Simulation summary

| compound | symmetry | theory | bare plasma frequency ωpl [eV] | √⟨v_F²⟩ [×10⁵ m/s] | ρ0λ product [×10⁻¹⁶ Ω m²] | minimum plasma energy ħω_p [eV] | maximum Drude plasma frequency [eV] | product of resistivity and electron mean free path along the most favourable axis [×10⁻¹⁶ Ω m²] |
|---|---|---|---|---|---|---|---|---|
| HfTi₅N₄ | C2/m | DFT (r2SCAN) | 3.14 | 2.94 | 15.4 | 2.52 | 3.61 | 11.5 |
| Zr2Fe12As7 | Pm | DFT (r2SCAN) | 1.24 | 1.44 | 49.2 | 1.10 | 1.34 | 39.9 |
| Pd4CuAl3 | P4/mmm | DFT (r2SCAN) | 6.78 | 8.82 | 9.85 | 6.46 | 6.93 | 9.20 |
| SrMgAgAl₂ | Imm2 | DFT (r2SCAN) | 5.09 | 7.24 | 14.5 | 4.61 | 5.62 | 13.6 |
| Rh4AgZn5 | P4/mmm | DFT (r2SCAN) | 5.65 | 6.97 | 11.3 | 4.52 | 6.13 | 9.20 |
| Mg4Pd3 | R-3 | DFT (r2SCAN) | 5.97 | 8.42 | 12.1 | 5.91 | 6.11 | 11.7 |
| Ni₅Si₂ | C2/c | DFT (r2SCAN) | 3.78 | 3.52 | 13.2 | 3.26 | 4.16 | 10.4 |
| La6RuRhPt2 | R3 | DFT (r2SCAN) | 2.29 | 2.90 | 29.3 | 2.29 | 2.30 | 28.7 |
| YAl₃Ge₃ | R3̄ | DFT (r2SCAN) | 1.62 | 4.30 | 87.2 | 1.40 | 1.71 | 76.8 |
| BaSrIn2Sn2 | P63/mmc | DFT (r2SCAN) | 1.35 | 4.48 | 130 | 1.03 | 1.49 | 109 |
| CaBi | C2/m | r2SCAN+rVV10 | 2.56 | 6.46 | 51.9 | 1.41 | 3.45 | 30.7 |
| Mo2CoIr5 | Amm2 | DFT (r2SCAN) | 2.95 | 2.61 | 16.7 | 2.73 | 3.19 | 15.4 |
| BaV₆S₈ | R3̄ | DFT (r2SCAN) | 1.54 | 1.78 | 37.7 | 1.44 | 1.60 | 36.5 |
| La6SbAs3S2 | C2/m | r2SCAN+rVV10 | 3.43 | 6.49 | 27.8 | 3.35 | 3.51 | 27.0 |
| BaAg₂GeAs | I4mm | DFT (r2SCAN) | 4.02 | 7.70 | 23.7 | 3.79 | 4.13 | 23.1 |
| MoRhP | P-62m | DFT (r2SCAN) | 2.09 | 2.48 | 28.7 | 1.98 | 2.29 | 22.5 |